Simulation summary

We ran r²SCAN with HSE06 band edges on arsenic replacing oxygen (As_O) in wurtzite ZnO (P6_3mc, no. 186) (remark: further charges may be stable) and found that its zero phonon line (hole capture at charge -1) is 2.00 eV and its mean phonon energy (hole capture at charge -1) is 49 meV.

We ran r²SCAN+rVV10 with HSE06 band edges on cerium replacing indium (Ce_In) in zincblende InP (F-43m, no. 216) and found that its zero phonon line (electron capture at charge +1) is 1.16 eV, its relaxation energy (electron capture at charge +1) is 0.14 eV, its mean phonon energy (electron capture at charge +1) is 34 meV, its classical barrier to nonradiative capture (electron capture at charge +1) is 1.79 eV, its emission peak if radiative (electron capture at charge +1) is 1.02 eV and its emission width at 300 K (electron capture at charge +1) is 0.22 eV.

When iron replacing magnesium (Fe_Mg) in MgSiAsP (I2_12_12_1, no. 24) is calculated with r²SCAN with HSE06 band edges, the zero phonon line (electron capture at charge +1) is 1.44 eV, the relaxation energy (electron capture at charge +1) is 0.13 eV, the emission peak if radiative (electron capture at charge +1) is 1.32 eV and the emission width at 300 K (electron capture at charge +1) is 0.19 eV.

We ran r²SCAN with HSE06 band edges on magnesium replacing erbium (Mg_Er) in KErO2 (R-3m, no. 166) and found that its zero phonon line (electron capture at charge 0) is 4.42 eV, its relaxation energy (electron capture at charge 0) is 1.27 eV, its mean phonon energy (electron capture at charge 0) is 46 meV, its lower bound on the Huang Rhys factor (electron capture at charge 0) is 27.8, its classical barrier to nonradiative capture (electron capture at charge 0) is 1.96 eV and its emission peak if radiative (electron capture at charge 0) is 3.15 eV.

We ran r²SCAN with HSE06 band edges on C on O's site in Sc6TeO12 (R-3) (site 18f at 0.03 0.19 0.88) and found that its zero phonon line (electron capture at charge +2) is 2.80 eV, its relaxation energy (electron capture at charge +2) is 1.31 eV, its mean phonon energy (electron capture at charge +2) is 95 meV, its lower bound on the Huang Rhys factor (electron capture at charge +2) is 13.9 and its emission peak if radiative (electron capture at charge +2) is 1.49 eV.

When an aluminum vacancy (V_Al) in kappa-Al2O3 (4a position with (x, y, z) = (0.18, 0.35, 0.2)) is calculated with r²SCAN with HSE06 band edges, the zero phonon line (electron capture at charge -2) is 4.26 eV, the relaxation energy (electron capture at charge -2) is 1.53 eV, the mean phonon energy (electron capture at charge -2) is 74 meV, the lower bound on the Huang Rhys factor (electron capture at charge -2) is 20.6, the classical barrier to nonradiative capture (electron capture at charge -2) is 1.21 eV and the emission peak if radiative (electron capture at charge -2) is 2.73 eV.

We ran r²SCAN+rVV10 with HSE06 band edges on a tellurium vacancy (V_Te) in monoclinic GaTe (C2/m, no. 12) (Wyck. 4i, x/a = 0.34, y/b = 0, z/c = 0.32) and found that its zero phonon line (electron capture at charge 0) is 0.91 eV, its relaxation energy (electron capture at charge 0) is 0.25 eV, its mean phonon energy (electron capture at charge 0) is 15 meV, its lower bound on the Huang Rhys factor (electron capture at charge 0) is 16.5, its classical barrier to nonradiative capture (electron capture at charge 0) is 0.42 eV and its emission peak if radiative (electron capture at charge 0) is 0.65 eV.

When an indium vacancy (V_In) in Sr3In2P4 (Pnnm, no. 58) is calculated with r²SCAN+rVV10 with HSE06 band edges, the zero phonon line (hole capture at charge -3) is 0.89 eV, the relaxation energy (hole capture at charge -3) is 0.24 eV, the mean phonon energy (hole capture at charge -3) is 19 meV, the lower bound on the Huang Rhys factor (hole capture at charge -3) is 12.5, the classical barrier to nonradiative capture (hole capture at charge -3) is 0.44 eV and the emission peak if radiative (hole capture at charge -3) is 0.65 eV.